yttrium rhodium silicide Y2RhSi [Amm2]; r²SCAN; Drude plasma frequency: 2.91 eV; RMS Fermi velocity: 3.56 ×10⁵ m/s; interconnect figure of merit ρλ: 22.5 ×10⁻¹⁶ Ω m²; lowest free-carrier plasma energy: 2.09 eV; largest principal value of ωp: 3.39 eV; product of resistivity and electron mean free path along the most favourable axis: 18.5 ×10⁻¹⁶ Ω m²
La-Ni-Al compound LaNi4Al6 [P-6m2]; r²SCAN; imaginary part of the interband dielectric function at 0.5 eV: 106; imaginary part of the interband dielectric function at 0.75 eV: 53; imaginary part of the interband dielectric function at 1 eV: 25; imaginary part of the interband dielectric function at 1.25 eV: 26; imaginary part of the interband dielectric function at 1.5 eV: 22; imaginary part of the interband dielectric function at 2 eV: 19